We ran DFT (r2SCAN) on MgHfRh2Ga2 (space group P-3m1) and found that its unit-cell volume (Z = 1) is 96.18 Å³.
We ran PET-MAD-S 1.6+D3(BJ) (machine-learned potential) on Ag8SF6 (space group R-3) and found that its unit-cell volume (hexagonal axes, 45 atoms) is 708.2 Å³ and its volume per atom is 15.74 Å³.
When InSbS3 (space group Cmc2_1) is calculated with rVV10, the unit-cell volume (20 atoms) is 495.1 Å³ and the volume per atom is 24.75 Å³.
When rocksalt BaS is calculated with DFT (r2SCAN), the unit-cell volume is 267.4 Å³ and the number of formula units Z is 4.
We ran DFT (PBEsol) on MgCdGe2P4 (space group I-4) and found that its unit-cell volume is 352.2 Å³, its number of formula units Z is 2 and its volume per atom is 22.01 Å³.
We ran hybrid DFT (HSE06) on Ca2UP2O10 (space group C2/m) and found that its unit-cell volume (Z = 2) is 394.2 Å³.
When RbSnBr3 (space group Imma) is calculated with r2SCAN+rVV10, the unit-cell volume is 735.4 Å³ and the number of formula units Z is 4.
We ran MACE-MPA-0 (machine-learned potential) on LaPd2As2 (space group I4/mmm) and found that its unit-cell volume is 197.3 Å³ and its number of atoms in the cell is 10.
When Cs2CdGe3Se8 (space group P212121) is calculated with optB88-vdW, the unit-cell volume is 1763 Å³, the number of atoms in the cell is 56 and the volume per atom is 31.48 Å³.
We ran DFT (r2SCAN) on Ba3Sr2Co2N4 (space group P2_1/c) and found that its unit-cell volume (44 atoms) is 1022 Å³.
When Bi2IrTe5 (space group P-1) is calculated with r2SCAN+rVV10, the unit-cell volume is 1045 Å³ and the number of atoms in the cell is 32.
When MgIr2Ga (space group P4/mmm) is calculated with r2SCAN+rVV10, the unit-cell volume (4 atoms) is 55.67 Å³.
We ran DFT (PBEsol) on eta-AuSn4 (space group Ccce) and found that its unit-cell volume (Z = 4) is 507.1 Å³ and its volume per atom is 25.35 Å³.
We ran HSE06+D3 on C2H6Zn (space group P2_1/c) and found that its unit-cell volume is 179.4 Å³ and its number of atoms in the cell is 18.
When B4H10 (space group P2_1/c) is calculated with r2SCAN+rVV10, the unit-cell volume (56 atoms) is 453.0 Å³ and the volume per atom is 8.090 Å³.
When YScAg2 (space group Fm-3m) is calculated with vdW-DF3-opt2, the unit-cell volume (Z = 4) is 345.1 Å³.
We ran r2SCAN+rVV10 on C14H14IN3O3S (space group P-1) and found that its unit-cell volume (72 atoms) is 743.8 Å³ and its volume per atom is 10.33 Å³.
We ran DFT-LDA on Li2Ca4ZnCd (space group R-3m) and found that its unit-cell volume (hexagonal axes) is 598.7 Å³ and its number of atoms in the cell is 24.
When rocksalt InAs (space group Fm-3m) is calculated with hybrid DFT (HSE06), the unit-cell volume is 183.0 Å³ and the number of formula units Z is 4.
When K2GeAs2 (space group Ibam) is calculated with MACE-MPA-0 (machine-learned potential), the unit-cell volume (20 atoms) is 627.7 Å³ and the volume per atom is 31.39 Å³.
We ran SevenNet-0 (machine-learned potential) on SrY2Te4 (space group P2/m) and found that its unit-cell volume (7 atoms) is 262.5 Å³ and its volume per atom is 37.51 Å³.
We ran SevenNet-l3i5+D3(BJ) (machine-learned potential) on In3GaSe3S (space group Cm) and found that its unit-cell volume is 443.9 Å³ and its number of atoms in the cell is 16.
We ran hybrid DFT (HSE06) on Sc2Co3Ga (space group P6_3/mmc) (remark: doubtful: the cells may be in different spin or electronic states, so their differences needn't come from the stated change) and found that its unit-cell volume (12 atoms) is 165.7 Å³.
We ran DFT (r2SCAN) on Cu8Co (space group I4/mmm) and found that its unit-cell volume is 207.4 Å³ and its number of formula units Z is 2.
When rutile MnF2 (space group P42/mnm) is calculated with DFT (PBEsol), the unit-cell volume (6 atoms) is 78.38 Å³.
When GeSi7 (space group P-43m) is calculated with DFT (r2SCAN), the unit-cell volume is 163.5 Å³ and the number of formula units Z is 1.
We ran DFT (PBE) on BiScO3 (space group R3m) and found that its unit-cell volume (hexagonal axes) is 227.1 Å³, its number of atoms in the cell is 15 and its volume per atom is 15.14 Å³.
When Ti2Ta2Nb2C3 (space group C2/m) is calculated with SevenNet-0 (machine-learned potential), the unit-cell volume is 250.7 Å³, the number of atoms in the cell is 18 and the volume per atom is 13.93 Å³.
When CaCdI4 (space group P2/m) is calculated with PBE+D3(BJ), the unit-cell volume is 224.1 Å³, the number of atoms in the cell is 6 and the volume per atom is 37.34 Å³.
When MgAc2O4 (space group I4/mmm) is calculated with DFT (PBEsol), the unit-cell volume (Z = 2) is 201.4 Å³.
When Tl2ZnGeS4 (space group I-42m) is calculated with r2SCAN+SOC, the unit-cell volume is 382.9 Å³, the number of formula units Z is 2 and the volume per atom is 23.93 Å³.
When YTaB4 (space group P6/mmm) is calculated with DFT (r2SCAN), the unit-cell volume is 61.98 Å³, the number of formula units Z is 1 and the volume per atom is 10.33 Å³.